{"compound": "Mn2FeSn3", "space_group": "No. 65", "method": "r2SCAN", "modulus of rigidity [GPa]": 49, "Young's modulus (Y) [GPa]": 121}
{"compound": "Li4P2S6", "space_group": "No. 164", "system": "sulfur monovacancy, site 6i at 0.44 0.56 0.75", "method": "r2SCAN with HSE06 band edges", "remark": "further charges may be stable", "number of unpaired electrons in the +2 charge state": 0.00, "number of unpaired electrons in the +1 charge state": 1, "number of unpaired electrons in the 0 charge state": 0.00}
{"compound": "vacancy-ordered double perovskite Cs2PtCl6", "space_group": "Fm-3m", "method": "r2SCAN+rVV10", "NN Pt–Cl separation [Å]": 2.34, "NN Cs–Cl separation [Å]": 3.59}
{"compound": "Fr2BeTe2", "space_group": "No. 72", "method": "r2SCAN+rVV10", "energy offset between the first and second valence bands [eV]": 0.04}
{"compound": "LaInSi2", "space_group": "No. 164", "system": "-3% biaxial strain in the (11-20) plane", "method": "PBEsol", "remark": "without LO-TO splitting", "maximum zone-center phonon frequency (no LO-TO splitting) [cm⁻¹]": 339}
{"compound": "AgZn4Al", "space_group": "No. 15", "method": "r2SCAN", "C11 [GPa]": 205, "C12 [GPa]": 55.0, "C13 [GPa]": 68.0, "C22 [GPa]": 55.0, "C23 [GPa]": 56.6, "C33 [GPa]": 142}
{"compound": "CuO", "space_group": "No. 127", "method": "r2SCAN+U", "bulk modulus [GPa]": 169}
{"compound": "CoRu2", "space_group": "No. 164", "method": "r2SCAN", "modulus of rigidity [GPa]": 128, "Young's modulus (Y) [GPa]": 334}
{"compound": "Ag3SbSe2S2", "space_group": "No. 5", "method": "r2SCAN+rVV10 and r2SCAN", "remark": "signs depend on the cell's orientation", "piezoelectric constant e34 [C/m²]": 0.03, "piezoelectric constant e36 [C/m²]": -0.16}
{"compound": "3R-WSe2", "system": "arsenic replacing selenium, site 3a at 0 0 0.25, in the growth that favours it most", "method": "r2SCAN+rVV10 with HSE06 band edges", "E_form at the VBM (q = 0) [eV]": 0.88, "E_form at the VBM (q = -1) [eV]": 0.97}
{"compound": "La6InSn2", "space_group": "No. 189", "method": "r2SCAN+SOC", "V/N [Å³ per atom]": 34}
{"compound": "Ba6Ag5", "space_group": "No. 71", "method": "r2SCAN", "absorptive part of the interband relative permittivity at 3 eV": 7.7, "absorptive part of the interband relative permittivity at 5 eV": 3.9}